Calculated properties

## ZnNi2O4 (I41/a)
r2SCAN+U shifted to the HSE06 gap results
refractive index at 589 nm (across c): 3.70
refractive index at 589 nm (along c): 3.31

## VSb3(PO4)4 (Pm)
r2SCAN+U shifted to the HSE06 gap results
refractive index at 589 nm (at 33° from a): 1.85
refractive index at 589 nm (at 40° from c): 1.93
refractive index at 589 nm (along b): 1.96

## Cu2TcI6 (R-3)
r2SCAN+rVV10 shifted to the HSE06 gap results
refractive index at 589 nm (across c): 2.66
refractive index at 589 nm (along c): 2.82

## AgScTe2 (P-3m1)
r2SCAN shifted to the HSE06 gap + spin-orbit coupling results
refractive index at 589 nm (across c): 4.61
refractive index at 589 nm (along c): 3.76